Measurements on CsCl (Pm-3m) find a refractive index of 1.6523 (CsCl type, at 486 nm). At the HSE06+D3 level, α-CsCl (Pm-3m) (remark: of the electrons alone, at long wavelengths) shows a refractive index (RI) of 1.66 and an optical birefringence of 0.000.

According to DFT (r2SCAN), Cr2GaC (R-3m) has a 400–700 nm absorption cross section per volume of a sphere in water in the small-particle limit of 13 μm²/μm³ and a 700–1350 nm absorption cross section per volume of a sphere in water in the small-particle limit of 3.7 μm²/μm³.